Calculated properties

According to r2SCAN, MnCu2 (P4/nmm) has a net magnetic moment of 0.00 μB per formula unit.
According to r2SCAN, Re4Co3Ru (P-6m2) has a net magnetic moment of 0.00 μB per formula unit.
At the r2SCAN level, Ta3NbMo2C2N4 (Pm) shows a magnetic moment of 0.00 μB/formula unit.
At the r2SCAN+U level, Bi3InO6 (R3) shows a magnetic moment of 0.00 μB per formula unit.
At the r2SCAN+rVV10 level, TlNpSnSe3 (P21/m) shows a magnetic moment of 4.00 μB per formula unit.
At the PBEsol level, Ir2TlAs2 (I4/mmm) shows a total spin moment of 0.00 μB/formula unit.
According to optB86b-vdW, HgSbF3 (R3m) has a magnetic moment per formula unit of 0.00 μB.
According to mBJ, Ca3NiMnO6 (R-3c) (remark: not the ground state) has a magnetic moment per formula unit of 5.00 μB.
According to r2SCAN, BaSc3Te6 (C2/m) has a net moment per formula unit of 0.00 μB.
According to PBEsol, FeCoAl4O8 (F-43m) (remark: not the ground state) has a total spin moment per formula unit of 7.0 μB.
At the r2SCAN level, KNaAu3In (R3m) shows a magnetic moment of 0.00 μB/formula unit.
At the r2SCAN+rVV10 level, Cu4TiS4 (I-42m) shows a magnetic moment of 0.00 μB/formula unit.
According to PBE, KZnSb (P63/mmc) has a total magnetic moment per formula unit of 0.00 μB.
At the PBE level, WMn2P12 (C2/c) shows a net magnetic moment of 0.00 μB per formula unit.
According to r2SCAN+U, Ni2Fe3Ti(PO4)6 (R3) has a magnetic moment of 18.26 μB/formula unit.
According to PBE, Cr2CoGa (Fm-3m) (remark: another spin order may be lower) has a net magnetic moment of 5.91 μB per formula unit.
At the LDA level, K2TaRuO6 (Fm-3m) (remark: not the ground state) shows a magnetic moment per formula unit of 0.00 μB.
According to r2SCAN+U, Ca4CrV3O12 (I41/a) has a net magnetic moment of 5.0 μB per formula unit.
At the r2SCAN level, GdAg7GaV7F48 (Cm) (remark: the magnetic order is undecided) shows a net magnetic moment of 7.00 μB/formula unit.
According to r2SCAN, PrCu4Al (Cmmm) (remark: 4f moments left out) has a net moment per formula unit of 0.00 μB.
At the PBE0 level, CeRu4Sb12 (Im-3) shows a net magnetic moment of 0.25 μB per formula unit.
According to r2SCAN, La2NI3 (C2/c) has a total magnetic moment per formula unit of 0.00 μB.
At the PBE level, Li4Y3Al7 (Immm) shows a total magnetic moment per formula unit of 0.00 μB.
At the HSE06 level, HgAl2Te4 (I-4) shows a net magnetic moment of 0.00 μB per formula unit.